Within hybrid DFT (HSE06), Sb on Sn's site in CuAlSnSe4 in I-4 is found to have a trap level E_t − E_v (0/+) of 0.83 eV, a trap depth E_c − E_t (0/+) of 0.76 eV, a trap level E_t − E_v (-/0) of 1.03 eV and a trap depth E_c − E_t (-/0) of 0.55 eV.